Computed values

HSE06 hybrid DFT run on TbDyAg2S4 (Cmm2) (remark: 4f levels left out) finished: calculated E_g^dir = 2.22 eV
derived from DFT (r2SCAN) run on TiNb₃O₆ (R3̄, No. 148) finished: energy gap E_g of the r²SCAN calculation used as input to G₀W₀ = 0.71 eV
r2SCAN meta-GGA run on La2IrGa8 (P4/mmm) finished: density of states at the Fermi level with spin-orbit coupling = 0.34 per eV per atom
DFT (PBEsol) run on Ca₆InGaO₂ (Fm3̄m, No. 225), at 1 gigapascals finished: lowest zone-center optical phonon frequency (negative if imaginary) = 38.88 cm-1
r2SCAN+U run on Bi₂Fe₂Ga₂O₉ (Pbam, No. 55) finished: stiffness coefficient c11 = 129 GPa, stiffness coefficient c12 = 71.5 GPa, stiffness coefficient c13 = 56.4 GPa, stiffness coefficient c22 = 153 GPa, stiffness coefficient c23 = 63.6 GPa, stiffness coefficient c33 = 199 GPa
r2SCAN+rVV10 run on Y₄TiSb₅ (I4/m, No. 87) finished: formation energy = -1.2 eV per atom
HSE06 hybrid DFT run on In7P5As2 (P1), neutral P vacancy (site 1 of 5), 28-atom cell, from the pure elements (remark: doubtful: it includes the strain energy of another functional's geometry) finished: E_f = 3.0 eV
r2SCAN meta-GGA run on LaMg₇Ag₅ (Imm2, No. 44) finished: imaginary part of the interband dielectric function at 0.5 eV = 160, imaginary part of the interband dielectric function at 0.75 eV = 75, imaginary part of the interband dielectric function at 1 eV = 37, imaginary part of the interband dielectric function at 1.25 eV = 23, imaginary part of the interband dielectric function at 1.5 eV = 16, imaginary part of the interband dielectric function at 2 eV = 11
r2SCAN meta-GGA run on Sc₂Mn₃Ir (C2/m, No. 12) finished: formation energy = -0.5 eV per atom
r2SCAN meta-GGA run on V₂MoCo (P4/mmm, No. 123) finished: shear modulus μ = 102 GPa, modulus of elasticity = 264 GPa, Poisson's ratio = 0.30, D_calc = 8.10 g/cm³, bulk modulus B = 218 GPa, universal anisotropy = 0.05
r2SCAN with HSE06 band edges run on BaP₁₀ (Cmc2₁, No. 36), S-for-P substitution (S_P), position 4a, x/a = 0, y/b = 0.19, z/c = 0.58 (remark: further charges may be stable) finished: zero-phonon line for hole capture in charge state -1 = 1.27 eV, reorganization energy for hole capture by the q = -1 defect = 0.37 eV, ⟨ħω⟩ (h⁺ capture, initial q = -1) = 18 meV, S (Huang–Rhys, lower bound) for h⁺ capture at q = -1 = 20.6, classical NMP hole-capture barrier (initial charge state -1) = 0.56 eV, peak emission energy E_em for hole capture at charge -1 (if radiative) = 0.91 eV
r2SCAN meta-GGA run on Sc2NiAl (Pmm2) finished: ħω_p (intraband, unscreened) = 3.57 eV, minimum unscreened plasma energy over polarizations = 2.20 eV, lowest-energy plasmon = 13.94 eV, absorptance averaged over the solar spectrum in the opaque limit = 46 %, luminous transmittance of a 10 nm thick film = 26 %, spectral width of the indefinite-permittivity range = 0.00 eV
DFT (PBEsol) run on Mo4IrRhCo2 (P4/nmm), 2 + 2 superlattice finished: N(E) within ~0.4 eV of E_F = 0.717 states/eV per atom, shear modulus (VRH average) = 143.8 GPa, Young's modulus (Voigt–Reuss–Hill average) = 371.9 GPa, ν (Hill average) = 0.293, longitudinal sound velocity v_l (polycrystalline) = 6.328 km s⁻¹, transverse sound velocity v_t of the polycrystalline aggregate = 3.426 km s⁻¹
r2SCAN meta-GGA run on La2ZrScGe2 (Immm) (remark: without LO-TO splitting) finished: ω_max(Γ) = 234 cm-1
DD-RSH-CAM run on Zn4Se3S (P-43m), S vacancy finished: transition level (0/+2) above E_v = 1.84 eV, transition level (0/+2) below E_c = 1.38 eV, acceptor level (−1/0) above E_v = 2.85 eV, acceptor level (−1/0) below E_c = 0.36 eV, double acceptor level (−2/−1) above E_v = 3.02 eV, double acceptor level (−2/−1) below E_c = 0.19 eV
r2SCAN+U run on SrAcCoO₄ (Ama2, No. 40) finished: worst-axis resistivity scaling figure of merit ρ_0 × λ = 350 ×10⁻¹⁶ Ω m², spin polarization P of the electric current = 100 %